- TiPt$_6$Sn in P4/mmm, No. 123: TM average DOS within approximately ±0.2 eV of the Fermi level 0.330 states/eV per atom
- hcp elemental silver, (10$\bar{1}$1) facet, t$_{film}$ = 10.9 Å: SCC-DFTB (tight binding) average DOS within approximately ±0.2 eV of the Fermi level 0.332 states/eV per atom